Computed values

When YWN3 (yttrium tungsten nitride) (No. 15) is calculated with r2SCAN, the phonon entropy S_ph(50 K) is 8.5 J/(mol K), the phonon entropy S_ph(100 K) is 28.5 J/(mol K), the phonon entropy S_ph(200 K) is 68.5 J/(mol K), the phonon entropy S_ph(298 K) is 101.5 J/(mol K), the phonon entropy S_ph(600 K) is 174.0 J/(mol K) and the phonon entropy S_ph(1000 K) is 233.5 J/(mol K).

We ran r2SCAN on intermetallic Y3Cu2Ga4 (No. 12) and found that its ΔE_hull is 1 meV per atom, its atomization energy per atom is 4.14 eV atom⁻¹, its DOS at E_F is 0.41 per eV per atom, its bare Sommerfeld coefficient is 8.73 mJ/(mol K²) and its mass per unit volume is 6.36 g/cm³.

When Rb2Se3 (rubidium selenide) (No. 36) is calculated with r²SCAN+rVV10, the constant-volume heat capacity at 50 K is 72.0 J/(mol K), the constant-volume heat capacity at 100 K is 102.5 J/(mol K), the constant-volume heat capacity at 200 K is 118.0 J/(mol K), the constant-volume heat capacity at 298 K is 121.5 J/(mol K), the constant-volume heat capacity at 600 K is 124.0 J/(mol K) and the constant-volume heat capacity at 1000 K is 124.5 J/(mol K).

When ZnBe3Te4 (zinc beryllium telluride) (No. 186) is calculated with r²SCAN, harmonic, the ratio of the frequencies just above and just below the lowest phonon gap in r2SCAN (1 for a gapless spectrum) is 1.19, the phonon zero-point energy computed with the r2SCAN functional is 44.0 meV per atom and the entropy of lattice vibrations at 298 K at the r2SCAN level is 239.2 J/(mol K).

When Zr4Mo2Sn3C3 (zirconium molybdenum tin carbide) (No. 15) is calculated with r2SCAN, the ΔE_hull is 76 meV per atom, the atomization energy per atom is 6.12 eV atom⁻¹, the DOS at E_F is 0.52 per eV per atom, the bare Sommerfeld coefficient is 14.6 mJ/(mol K²), the mass per unit volume is 7.84 g/cm³ and the formation energy with SOC is -0.570 eV atom⁻¹.

When intermetallic CrRh5Zn2 (No. 139) is calculated with r2SCAN, the ΔE_hull is 46 meV per atom, the atomization energy per atom is 4.45 eV atom⁻¹, the DOS at E_F is 0.64 per eV per atom, the bare Sommerfeld coefficient is 12.08 mJ/(mol K²) and the mass per unit volume is 10.74 g/cm³.

We ran r2SCAN on intermetallic Ca3Ni2Zn4 (No. 12) and found that its ΔE_hull is 63 meV per atom, its atomization energy per atom is 2.59 eV atom⁻¹, its DOS at E_F is 0.59 per eV per atom, its bare Sommerfeld coefficient is 12.51 mJ/(mol K²) and its mass per unit volume is 4.66 g/cm³.

When ScMgHfFe (P4mm) is calculated with r2SCAN, the ΔE_hull is 87 meV per atom, the atomization energy per atom is 4.22 eV atom⁻¹, the DOS at E_F is 0.44 per eV per atom, the bare Sommerfeld coefficient is 4.12 mJ/(mol K²), the mass per unit volume is 6.46 g/cm³ and the formation energy with SOC is -0.031 eV atom⁻¹.

We ran r²SCAN+rVV10 on Sn3Se2S (No. 164) and found that its ΔE_hull is 61 meV per atom, its atomization energy per atom is 3.58 eV atom⁻¹, its DOS at E_F is 0.011 per eV per atom, its bare Sommerfeld coefficient is 0.18 mJ/(mol K²), its mass per unit volume is 5.84 g/cm³ and its formation energy with SOC is -0.421 eV atom⁻¹.

When Sr2Rh4CuSb3 (strontium rhodium copper antimonide) (No. 115) is calculated with PBEsol+DMFT, the γ_el is 17.81 mJ/(mol K²).

We ran r2SCAN on Mg2IrP (magnesium iridium phosphide) (No. 38) and found that its ΔE_hull is 104 meV per atom, its atomization energy per atom is 4.04 eV atom⁻¹, its DOS at E_F is 0.39 per eV per atom, its bare Sommerfeld coefficient is 3.64 mJ/(mol K²), its mass per unit volume is 6.51 g/cm³ and its formation energy with SOC is -0.545 eV atom⁻¹.

When antifluorite Na2Se (Fm-3m) is calculated with r²SCAN+rVV10, the phonon entropy S_ph(50 K) is 11.1 J/(mol K), the phonon entropy S_ph(100 K) is 37.8 J/(mol K), the phonon entropy S_ph(200 K) is 80.1 J/(mol K), the phonon entropy S_ph(298 K) is 108.0 J/(mol K), the phonon entropy S_ph(600 K) is 159.0 J/(mol K) and the phonon entropy S_ph(1000 K) is 197.1 J/(mol K).

When ordered Hf1.5Zr0.5C (No. 166) (element: Hf) is calculated with a learned potential, harmonic, at constant volume, without any electrons' part, on a structure that the potential relaxed and DFT didn't, the harmonic phonon heat capacity at 298 K calculated with a machine-learned potential is 61.2 J/(mol K).

We ran r2SCAN on intermetallic Mg7In (No. 225) and found that its lowest ω_opt(Γ) (< 0 if imaginary) is 93.39 1/cm, its orientation-averaged linear thermal expansion coefficient α_L(300 K) is 21.70 ppm/K, its Grüneisen coefficient at a temperature of 300 K is 1.548, its heat capacity at 300 K under constant pressure is 196.32 J/(mol K) and its S(298.15 K) is 267.20 J/(mol K).

When ZrNbPt12Sb2 (zirconium niobium platinum antimonide) (No. 139) is calculated with PBEsol+DMFT, the γ_el is 29.60 mJ/(mol K²).

When Mo2VC (P63/mmc) is calculated with PBEsol+DMFT, the γ_el is 15.068 mJ/(mol K²).